First-principles data

compound	space group	method	result
YCr2Al20	Fd-3m	r²SCAN	conventional cell volume (Z = 8) 2955 Å³
ZrRu2Nb2N5	Imm2, No. 44	GGA-PBE	volume of the unit cell (20 atoms) 212.5 Å³
K3H2F	P-3m1, No. 164	SevenNet-0 (machine-learned potential)	conventional cell volume 130.9 Å³; number of formula units Z 1
MgSn4Te5	I4/m, No. 87	SOGGA	unit cell volume 592.7 Å³; number of formula units Z 2; volume per atom 29.64 Å³
SnTi3CGe3	Cm, No. 8	r²SCAN	unit-cell volume (Z = 2) 266.6 Å³
BaLaIn2	Cmmm, No. 65	GGA-PBE	volume of the unit cell (Z = 4) 552.8 Å³
Ir2RhCu	I-4m2, No. 119	r²SCAN	unit cell volume 107.8 Å³; number of formula units Z 2
MgAu3	I4/mmm, No. 139	r²SCAN	unit cell volume (Z = 4) 276.3 Å³
Sr2PbO4 (strontium orthoplumbate)	P21/m, No. 11	HSE	volume of the unit cell (Z = 2) 264.1 Å³
BiAlSe2F4	P1	r2SCAN+rVV10	cell volume (80 atoms) 1467 Å³; volume per atom 18.34 Å³
GeSi15	Amm2, No. 38	PET-OMAD-S (machine-learned potential)	unit-cell volume 645.9 Å³; number of atoms in the cell 32; volume per atom 20.18 Å³
ZrI4 (zirconium tetraiodide)	C2/c, No. 15	r2SCAN+rVV10	volume of the conventional unit cell 1629 Å³; number of formula units Z 8